Simulation summary

According to rigid-ion Morse (force field), tetragonal SrSnO3 (space group I4/mcm) has a unit cell volume of 267.6 Å³ and a number of formula units Z of 4.